Computed values

* Y₃PdCu₂ (P4/mmm): PET-OMat-S (machine-learned potential) unit cell volume (Z = 1) 127.3 Å³, volume per atom 21.21 Å³
* Li₃SbSe₂S₂ (Fmm2): r2SCAN unit cell volume 751.4 Å³, number of formula units Z 4, volume per atom 23.48 Å³
* HgGe₂I₄ (R3̄m): r2SCAN+rVV10 unit cell volume (hexagonal axes) 750.5 Å³, number of formula units Z 3
* YW₅ (P2/m): PET-MAD-S 1.6 (machine-learned potential) unit cell volume (6 atoms) 104.2 Å³
* AlGa₃TeSeS₂ (P1): PBEsol (remark: doubtful) unit cell volume (16 atoms) 409.6 Å³
* K₂Ni₃S₄ (Fddd): r2SCAN unit cell volume (72 atoms) 1500 Å³
* Cd₄GeI₄ (I4̄): r2SCAN+rVV10 unit cell volume (Z = 2) 676.3 Å³
* alpha-germanium: GFN1-xTB (tight binding) unit cell volume (8 atoms) 195.0 Å³, volume per atom 24.38 Å³